First-principles data

Formula, Space group, Theory, Remark, Optical constant n at 193 nm, Imaginary refractive index (193 nm)
cubic BaCsP, F4̄3m, DFT (PBEsol), doubtful: two programs disagree under PBEsol, 0.732, 1.530